Computed values

Crystal, Symmetry, Theory, Remark, Pugh ratio (K/G), v_l [km/s], Transverse sound velocity [km/s], Mean sound velocity v_m [km/s], Debye temperature (Θ_D) [K], Minimum lattice contribution to the thermal conductivity [W m⁻¹ K⁻¹]
Y6AuZn5, Cmmm, r²SCAN, "metallic, and in good metals electrons carry most of the heat", 1.91, 4.28, 2.38, 2.65, 278, 0.63
Zr2Ni2Ag, P4/mbm, r²SCAN, "metallic, and in good metals electrons carry most of the heat", 2.62, 5.11, 2.57, 2.88, 337, 0.88
Ti6VTe2, P-62m, r²SCAN, "metallic, and in good metals electrons carry most of the heat", 2.35, 5.42, 2.82, 3.16, 359, 0.90
KTl(CN)4, I41/a, r²SCAN, -, 2.60, 2.37, 1.20, 1.34, 146, 0.35
MnHf2S4, C2/m, r²SCAN, "metallic, and in good metals electrons carry most of the heat", 1.63, 4.55, 2.64, 2.93, 326, 0.76
Sc2Ni2Pd, P4/mbm, r²SCAN, "metallic, and in good metals electrons carry most of the heat", 3.49, 5.07, 2.31, 2.60, 310, 0.86
Bi2ScIrO8, Cmmm, r²SCAN, "metallic, and in good metals electrons carry most of the heat", 2.11, 5.18, 2.79, 3.12, 393, 1.1
V12AlSn3, Pmmm, r²SCAN, "metallic, and in good metals electrons carry most of the heat", 1.67, 5.59, 3.23, 3.58, 429, 1.1
Pd20Sb7, R-3, r²SCAN, "metallic, and in good metals electrons carry most of the heat", 5.08, 4.18, 1.65, 1.87, 218, 0.64
HoMoC2, Pnma, r²SCAN, "metallic, and in good metals electrons carry most of the heat", 1.83, 6.30, 3.55, 3.94, 502, 1.4
LaAuAs, P3m1, r²SCAN, "metallic, and in good metals electrons carry most of the heat", 1.87, 3.96, 2.22, 2.47, 254, 0.56
Tl4CdV5O15Cl, P4, r²SCAN, -, 2.09, 3.37, 1.82, 2.03, 233, 0.58
LuYO3, C2, r²SCAN, -, 2.23, 5.90, 3.12, 3.49, 427, 1.1
BaLuCuFeO5, P4mm, r²SCAN+U, -, 1.91, 5.25, 2.92, 3.25, 414, 1.1
MgNi4Ag, F-43m, r²SCAN, "metallic, and in good metals electrons carry most of the heat", 2.08, 5.56, 3.01, 3.36, 428, 1.2
La4CNF2, P2/m, r²SCAN, "metallic, and in good metals electrons carry most of the heat", 1.88, 4.63, 2.58, 2.88, 321, 0.77